Simulation summary

AMSET without the carriers' screening of phonons (r²SCAN's bands fitted to HSE06's, with spin-orbit coupling) predicts that Te8S (C2) (temperature: 900, bands: hse06, carriers: electrons, doping: 19) has a S (AMSET, ne = 10¹⁹ cm⁻³, T = 900 K) of -467 μV K⁻¹, a (S²σ)_max (n-type, T = 900 K, AMSET) of 20.5 μW/(cm K²), an AMSET-calculated best-axis power factor (PF) at 900 K, maximized over electron concentration of 24.9 μW/(cm K²), an AMSET peak σS² along the most favourable axis divided by σS² along the least favourable axis at equal n-type doping and 900 K of 1.5 and a zT_max (n-type, 900 K, assumed κ_lat) of 1.12.